First-principles data

| compound | space group | case | method | result | measured |
|---|---|---|---|---|---|
| monoclinic Al₂As₄Sr₃ | C2/c, monoclinic | Se(As), on the 8f position with (x, y, z) = (0.16, 0.08, 0.57) | r²SCAN+rVV10 with HSE06 band edges | trap level Et − Ev (1+/0) 1.74 eV; trap depth Ec − Et (1+/0) 0.04 eV | - |
| cubic BaNi₄Sb₁₂ | Im3̄, cubic | - | DFT (r2SCAN) | minimum Ni–Sb interatomic distance 2.61 Å; minimum Ba–Sb interatomic distance 3.53 Å | - |
| CsLuUS5 | Cmcm | - | r²SCAN+rVV10 | size of the Lu NMR quadrupolar coupling CQ 762 MHz; highest zero-field quadrupole resonance frequency of the Lu nuclei 156 MHz | - |
| tetragonal BeCN₂ | I4̄2d, tetragonal | hole transport | HSE06 with spin–orbit coupling | max. power factor/τ (T = 300 K) 21 ×10¹⁰ W/(m K² s); max. power factor/τ (T = 600 K) 46 ×10¹⁰ W/(m K² s); max. power factor/τ (T = 900 K) 64 ×10¹⁰ W/(m K² s) | - |
| monoclinic I₄SnYb | P2/m, monoclinic | - | r²SCAN+rVV10 | per-atom electron population of the occupied Yb(5d) states 1.5; per-atom electron population of the occupied Yb(4f) states 13.9; mean energy of the filled ytterbium 4f states measured from the valence band edge -0.07 eV; per-atom electron population of the occupied Sn(5s) states 2.0; mean energy of the filled tin 5s states measured from the valence band edge -7.31 eV; per-atom electron population of the occupied Sn(5p) states 1.7 | - |
| monoclinic Ag₄La₃Zn₂ | C2/m, monoclinic | - | DFT (r2SCAN) | width of the energy range where the principal components of Re ε differ in sign 0.00 eV; mean interband ε″ (800–2500 nm) 45 | - |
| Mg3Hg5S8 | R3m | at 2 GPa | DFT (r2SCAN) | V/N 24 Å³/atom | - |
| MnBr2 | R-3m | - | r²SCAN+U+rVV10 | E_above_hull 0.0 meV atom⁻¹; theoretical density 4.41 g/cm³ | MnBr2 (CdI2 type, P-3m1): density 4.385 g/cm³ (298 K, pycnometry in toluene) |
| Pt2Mo-type Ni₂V | - | - | hybrid DFT (HSE06) | N(E) within ~0.2 eV of EF 0.609 states/eV per atom; Fermi-surface average of vF 4.962 10⁵ m/s | - |
| Rb2Mg2O3 | P21/c | - | DFT (r2SCAN) | E_above_hull 66 meV atom⁻¹; cohesive energy Ec 4.01 eV atom⁻¹; theoretical density 3.95 g/cm³ | - |
| rhombohedral Bi₆NpO₁₂ | R3̄, rhombohedral | - | hybrid DFT (HSE06) | computed lowest direct bandgap 3.17 eV | - |
| orthorhombic Au₃Ga₂Sn | Pmma, orthorhombic | - | DFT (r2SCAN) | real part of the relative permittivity at 633 nm -13; optical dielectric constant (imaginary part, 633 nm) 22 | - |